1. tetragonal RuRh₃In₄ (P4/mmm): r²SCAN+rVV10 total magnetic moment per formula unit 0.00 μB
2. triclinic ICl₃ (iodine trichloride) (P-1): r²SCAN+rVV10 magnetic moment 0.00 μB per formula unit
3. perovskite lanthanum indate: DFT-HSE06 magnetic moment 0.00 μB per formula unit
4. hexagonal TaS (tantalum monosulfide) (P-6m2): r²SCAN+rVV10 magnetic moment per formula unit 0.00 μB